Computed values

When CoVGe2 (space group P4/nmm) is calculated with PBEsol+DMFT, the Sommerfeld parameter γ is 10.200 mJ/(mol K²).